DFT results

Within r2SCAN+rVV10, Sn2Se3 in P-3m1, no. 164 is found to have an absorption of a small sphere in water (400 to 700 nm) of 7.4 μm²/μm³ and an absorption of a small sphere in water (700 to 1350 nm) of 11 μm²/μm³.
Pd6InSn in P4/mmm, no. 123 was studied in r2SCAN, where its absorption of a small sphere in water (400 to 700 nm) equals 14 μm²/μm³ and its absorption of a small sphere in water (700 to 1350 nm) equals 3.4 μm²/μm³.